Computed values

Formula	Space group	Case	experimental value	Functional	Remark	Result
film of Pn3̄m Cu₂O (110) on R3̄m RbSmO₂ (101̄4), lattice match 2	-	-	-	r2SCAN+rVV10 with HSE06 band edges	4f levels left out	valence band offset E_v(film) − E_v(substrate) 1.64 eV; conduction band offset E_c(film) − E_c(substrate) -1.30 eV
AgNiF3	Pnma	-	-	r2SCAN+U	-	rms atomic displacement of silver per Cartesian direction at 298 K 0.121 Å; rms atomic displacement of nickel per Cartesian direction at 298 K 0.079 Å; rms atomic displacement of fluorine per Cartesian direction at 298 K 0.120 Å
Ba₂MnO₆U	#225	-	-	r2SCAN+U	-	manganese site moment 4.16 μ_B; uranium site moment 0.22 μ_B
rhombohedral Bi	R-3m	Cd substituting for Bi, 1 in 32	-	r2SCAN+SOC	-	electronic DOS in a window of about ±0.4 eV centered on the Fermi energy 0.289 states/eV per atom
Co₉Sc₂Ta	#166	-	-	DFT (r2SCAN)	-	Sc 3d partial density of states at the Fermi level per eV per Sc atom 0.44; Ta 5d partial density of states at the Fermi level per eV per Ta atom 1.11; Co 3d partial density of states at the Fermi level per eV per Co atom 1.12
CdSeTe₂Zn₂	#3	-1.2% uniaxial strain along [010]	-	SCAN+rVV10	-	E_strain 0.945 meV atom⁻¹; uniaxial stress (tension positive) -0.830 GPa
Rb3PdO2	P41212	double counting: following, kelvin: 600	-	PBEsol+DMFT at 600 K	-	share of the density of states projected onto magnetic ions at the poorer edge of that gap 50 %
Ba4Ru3O10	I4/mmm	-	-	DFT (r2SCAN)	-	C11 283 GPa; C12 91.2 GPa; C13 78.2 GPa; C33 246 GPa; C44 58.7 GPa; C66 82.8 GPa
C₂SSiZr₄	#187	-	-	DFT (r2SCAN)	-	imaginary part of the interband dielectric function at 0.5 eV 41; imaginary part of the interband dielectric function at 0.75 eV 31; imaginary part of the interband dielectric function at 1 eV 29; imaginary part of the interband dielectric function at 1.25 eV 27; imaginary part of the interband dielectric function at 1.5 eV 26; imaginary part of the interband dielectric function at 2 eV 15
chalcostibite-type CuSbSe₂	-	neutral Sb vacancy (V_Sb), Sb-rich	-	r2SCAN+rVV10	-	unrelaxed formation energy E_f 1.89 eV
ordered PtS₀.₅Se₁.₅	#8	-	-	rVV10	-	min. optical phonon freq. at Γ (imag. as negative) 86.89 cm-1
AuBaO₂	#12	at 300 K	-	DFT (r2SCAN)	-	phonon frequency at which cumulative κ_lat reaches 50% of the total 50 cm-1; phonon frequency at which cumulative κ_lat reaches 90% of the total 158 cm-1
CuS₂Tb	#14	at 300 K	-	DFT (r2SCAN)	-	lattice thermal conductivity 2.0 W/(m·K); κ_L (isotopically pure) 2.0 W/(m·K); lattice thermal conductivity κ_L for 100 nm grains 1.4 W/(m·K); lattice component of thermal diffusivity 0.99 mm²/s; C_V per unit volume 2.06 MJ/(m³ K); heat-capacity-weighted phonon–phonon linewidth in per cent of frequency 4.2
LT-HfMo₂O₈	-	-	-	r2SCAN+rVV10	-	ΔH_f -2.5 eV per atom
La₅OSi₃	#140	(1 0 1) surface plane, La termination above Si	-	DFT (r2SCAN)	-	work function 2.3 eV
AlO₄P	#82	-	AlO4P (berlinite, P3121): shear modulus = 33 GPa (single crystal, 298 K, isotropic average), density = 2.62 g/cm³ (298 K); AlO4P (α-quartz type, P3121): Poisson's ratio = 0.09 (298 K, Hill average from single-crystal constants, ultrasonic pulse), bulk modulus = 29.3 GPa (298 K, adiabatic, Hill average from single-crystal constants, ultrasonic pulse)	DFT (r2SCAN)	-	modulus of rigidity (G) 23.6 GPa; Young's modulus 51.7 GPa; negative ratio of transverse to axial strain 0.10; density ρ 2.19 g/cm3; hydrostatic bulk modulus 19.7 GPa; Ranganathan–Ostoja-Starzewski anisotropy index 1.1